Calculated properties

## ScKSe2 (R-3m)
PBEsol results
unit cell volume (hexagonal axes, Z = 3): 304.3 Å³

## ScAlN2 (R-3m)
AM05 results
unit cell volume (hexagonal axes, 12 atoms): 117.4 Å³
volume per atom: 9.784 Å³